{"compound": "scandium zirconium antimonide (Sc₃ZrSb₂)", "space_group": "P-4m2, No. 115", "method": "r2SCAN", "magnitude of ms(Zr) with SOC [μB]": 0.50}
{"compound": "cesium thallium tungsten chloride (CsTlWCl₆)", "space_group": "P312, No. 149", "method": "r2SCAN+U+rVV10", "magnitude of ms(W) with SOC [μB]": 1.23}
{"compound": "CrGeTe₃", "space_group": "R-3, No. 148", "method": "r2SCAN+rVV10", "magnitude of ms(Cr) with SOC [μB]": 3.20, "net spin magnetic moment including spin–orbit interaction [μB per formula unit]": 3.01}
{"compound": "CuHgH₂F₆", "space_group": "P2₁/c, No. 14", "method": "r2SCAN+U", "magnitude of ms(Cu) with SOC [μB]": 0.80}
{"compound": "TaFe₄Cu intermetallic", "space_group": "F-43m, No. 216", "method": "r2SCAN", "magnitude of ms(Ta) with SOC [μB]": 0.76, "magnitude of ms(Fe) with SOC [μB]": 2.30, "net spin magnetic moment including spin–orbit interaction [μB per formula unit]": 7.75}
{"compound": "SrNpZrO6", "space_group": "P-31c", "method": "r2SCAN+U", "magnitude of ms(Np) with SOC [μB]": 0.96, "net spin magnetic moment including spin–orbit interaction [μB per formula unit]": 0.94}
{"compound": "lithium cerium uranium nitride (Li₆Ce₂UN₆)", "space_group": "P-31m, No. 162", "method": "r2SCAN", "magnitude of ms(Ce) with SOC [μB]": 0.47, "magnitude of ms(U) with SOC [μB]": 0.83}
{"compound": "TaMoFe", "space_group": "P4/nmm", "method": "r2SCAN", "magnitude of ms(Ta) with SOC [μB]": 0.29, "magnitude of ms(Fe) with SOC [μB]": 2.39}
{"compound": "AcCuOsO6", "space_group": "P1", "method": "r2SCAN", "magnitude of ms(Cu) with SOC [μB]": 0.56, "magnitude of ms(Os) with SOC [μB]": 0.32}
{"compound": "CrTe₂F", "space_group": "R-3m, No. 166", "method": "r2SCAN+rVV10", "magnitude of ms(Cr) with SOC [μB]": 3.13, "net spin magnetic moment including spin–orbit interaction [μB per formula unit]": 2.98}
{"compound": "sodium plutonium tin bromide (NaPuSnBr₆)", "space_group": "P-31c, No. 163", "method": "r2SCAN+rVV10", "magnitude of ms(Pu) with SOC [μB]": 4.64, "net spin magnetic moment including spin–orbit interaction [μB per formula unit]": 4.86}
{"compound": "Ta2CoAs", "space_group": "P21/m", "method": "r2SCAN", "magnitude of ms(Co) with SOC [μB]": 0.66, "net spin magnetic moment including spin–orbit interaction [μB per formula unit]": 0.70}